rutile PbO<sub>2</sub> by r²SCAN -> interband ε2 (0.5 eV) 0.84, interband ε2 (0.75 eV) 2.6, interband ε2 (1 eV) 2.7, interband ε2 (1.25 eV) 2.7, interband ε2 (1.5 eV) 2.9, interband ε2 (2 eV) 2.7
SrAg<sub>3</sub>Ga<sub>4</sub> [P4/mmm] by GGA-PBEsol -> density of states within about 0.4 eV of the Fermi level 0.401 states/eV per atom
MnCo<sub>2</sub>Ge [Fm-3m], +0.8% [111] uniaxial strain by GGA-PBEsol (remark: without LO-TO splitting) -> top optical phonon 278 cm⁻¹
amorphous Al0.5Y0.5O1.09N0.27 on 4H-SiC by dielectric-dependent PBE0 (remark: a learned potential made the glass) -> calculated insulator gap 4.89 eV
(310) ScNi<sub>8</sub>P<sub>2</sub> surface [C2/m], treated as non-magnetic by r²SCAN -> work function 4.85 eV
Na<sub>2</sub>TlYF<sub>8</sub> [Pmmm] by HSE -> calculated band gap 4.98 eV
CaSeO<sub>4</sub> [Cmcm] by r²SCAN -> electron mass (along c) 0.58 m_e, electron mass (along b) 0.59 m_e, electron mass (along a) 0.68 m_e
Zn<sub>2</sub>SiO<sub>4</sub>-IV by HSE -> calculated least direct gap 4.65 eV [experiment: Zn2SiO4 (willemite, R-3): band gap 5.4 eV]